Simulation summary

When the interface of K0.5Na0.5TaO3 with LaSc0.25Lu0.75O3 (substrate: BiScO3(001)) is calculated with a dielectric-dependent hybrid+SOC, the ΔEv (K0.5Na0.5TaO3 relative to LaSc0.25Lu0.75O3) is -0.474 eV, the calculated Eg(K0.5Na0.5TaO3) is 3.78 eV and the calculated Eg(LaSc0.25Lu0.75O3) is 6.31 eV.

We ran a dielectric-dependent hybrid+SOC on the interface of β-Ga2O3 with β-Al0.5In0.5GaO3 (substrate: β-Al0.5In0.5GaO3(001)) (remark: this method failed a lab check: barrier for holes) and found that its ΔEv (β-Ga2O3 relative to β-Al0.5In0.5GaO3) is -0.122 eV.

We ran a dielectric-dependent hybrid+SOC on the interface of La0.5Bi0.5ScO3 with AgNbO3 (substrate: GdScO3(001)) and found that its ΔEv (La0.5Bi0.5ScO3 relative to AgNbO3) is 0.065 eV, its calculated Eg(La0.5Bi0.5ScO3) is 3.787 eV and its calculated Eg(AgNbO3) is 2.268 eV.

When the interface of CdSeTe (Te fraction 0.8125) with InSb (substrate: InSb(110)) is calculated with HSE06+SOC, the ΔEv (CdSe0.1875Te0.8125 relative to InSb) is -0.761 eV, the calculated Eg(CdSe0.1875Te0.8125) is 1.093 eV and the calculated Eg(InSb) is 0.077 eV.

We ran a dielectric-dependent hybrid+SOC on La0.5Y0.5ScO3/BaSn0.25Ti0.75O3 on BaSn0.25Ti0.75O3(001) and found that its ΔEv (La0.5Y0.5ScO3 relative to BaSn0.25Ti0.75O3) is -0.130 eV, its calculated Eg(La0.5Y0.5ScO3) is 6.244 eV and its calculated Eg(BaSn0.25Ti0.75O3) is 3.471 eV.

When the interface of KTaO3 with LaScO3 (substrate: KTaO3(001)) is calculated with a dielectric-dependent hybrid+SOC, the ΔEv (KTaO3 relative to LaScO3) is -0.128 eV, the calculated Eg(KTaO3) is 3.775 eV and the calculated Eg(LaScO3) is 6.200 eV.

We ran HSE06+SOC on the interface of Zn0.5625Cd0.0625Mg0.375S0.125Te0.875 with In0.125Al0.6875Ga0.1875Sb (substrate: GaSb(110)) and found that its ΔEv (Zn0.5625Cd0.0625Mg0.375S0.125Te0.875 relative to In0.125Al0.6875Ga0.1875Sb) is -0.999 eV, its calculated Eg(Zn0.5625Cd0.0625Mg0.375S0.125Te0.875) is 2.128 eV and its calculated Eg(In0.125Al0.6875Ga0.1875Sb) is 1.211 eV.

When β-Al0.5In0.5GaO3/β-In0.25Ga1.75O3 on β-In0.25Ga1.75O3(001) is calculated with a dielectric-dependent hybrid+SOC (remark: this method failed a lab check: barrier for holes), the ΔEv (β-Al0.5In0.5GaO3 relative to β-In0.25Ga1.75O3) is 0.181 eV.

When the interface of AlAs with ZnCdS (Zn fraction 0.4375) (substrate: Ge(110)) is calculated with HSE06+SOC, the ΔEv (AlAs relative to Zn0.4375Cd0.5625S) is 1.14 eV, the calculated Eg(AlAs) is 1.97 eV and the calculated Eg(Zn0.4375Cd0.5625S) is 2.50 eV.

When the interface of CdMgS (Cd fraction 0.125) with GeSn (Sn fraction 0.09375) (substrate: GaAs(110)) is calculated with HSE06+SOC, the ΔEv (Cd0.125Mg0.875S relative to Ge0.90625Sn0.09375) is -3.182 eV, the calculated Eg(Cd0.125Mg0.875S) is 4.055 eV and the calculated Eg(Ge0.90625Sn0.09375) is 0.366 eV.

We ran HSE06+SOC on InP/MgS on In0.75Ga0.25P(110) and found that its ΔEv (InP relative to MgS) is 2.09 eV, its calculated Eg(InP) is 1.43 eV and its calculated Eg(MgS) is 4.26 eV.